r2SCAN+U+rVV10 predicts that C6H20CuMnO16 (P-1) has an E_VBM − E_VBM(opposite spin) of 0.38 eV and an absolute difference between majority- and minority-spin CBM energies of 2.54 eV.
r²SCAN gives filled skutterudite UFe4P12 an E_VBM − E_VBM(opposite spin) of 0.06 eV and an absolute difference between majority- and minority-spin CBM energies of 0.65 eV.
r²SCAN predicts that CaGdAl3O7 (P21) has an E_VBM − E_VBM(opposite spin) of 0.06 eV and an absolute difference between majority- and minority-spin CBM energies of 0.02 eV.
r²SCAN predicts that YPuS3 (Pnma) has an E_VBM − E_VBM(opposite spin) of 0.83 eV and an absolute difference between majority- and minority-spin CBM energies of 0.26 eV.
r2SCAN+U predicts that ZnCr2O(PO4)2 (Pnma) has an E_VBM − E_VBM(opposite spin) of 1.59 eV and an absolute difference between majority- and minority-spin CBM energies of 0.50 eV.
r2SCAN+U gives CuCoCrO4 (P4122) an E_VBM − E_VBM(opposite spin) of 0.72 eV and an absolute difference between majority- and minority-spin CBM energies of 1.66 eV.
r²SCAN gives CaPu2Se4 (I-42d) an E_VBM − E_VBM(opposite spin) of 0.64 eV and an absolute difference between majority- and minority-spin CBM energies of 1.36 eV.
r2SCAN+U predicts that CoU2O6 (P321) has an E_VBM − E_VBM(opposite spin) of 0.11 eV and an absolute difference between majority- and minority-spin CBM energies of 0.02 eV.
r2SCAN+U predicts that KMnPO3F3 (P21/c) has an E_VBM − E_VBM(opposite spin) of 1.13 eV and an absolute difference between majority- and minority-spin CBM energies of 2.02 eV.
r2SCAN+U gives CoP4O12 (P-1) an E_VBM − E_VBM(opposite spin) of 0.08 eV and an absolute difference between majority- and minority-spin CBM energies of 0.39 eV.
r2SCAN+U predicts that CsCo2PuCl8 (R32) has an E_VBM − E_VBM(opposite spin) of 0.52 eV and an absolute difference between majority- and minority-spin CBM energies of 1.60 eV.
r2SCAN+U gives Ba4CoRe2O12 (R-3m) an E_VBM − E_VBM(opposite spin) of 0.47 eV and an absolute difference between majority- and minority-spin CBM energies of 0.08 eV.
r2SCAN+rVV10 predicts that Ba2InNpS6 (P21/c) has an E_VBM − E_VBM(opposite spin) of 0.54 eV and an absolute difference between majority- and minority-spin CBM energies of 1.11 eV.
r2SCAN+U gives HgNiCoF6 (P-31c) an E_VBM − E_VBM(opposite spin) of 0.55 eV and an absolute difference between majority- and minority-spin CBM energies of 0.03 eV.
r2SCAN+U gives SrMoF7 (P21) an E_VBM − E_VBM(opposite spin) of 2.16 eV and an absolute difference between majority- and minority-spin CBM energies of 0.65 eV.
r2SCAN+U gives Tl2HgNpBr6 (R3) an E_VBM − E_VBM(opposite spin) of 0.06 eV and an absolute difference between majority- and minority-spin CBM energies of 0.78 eV.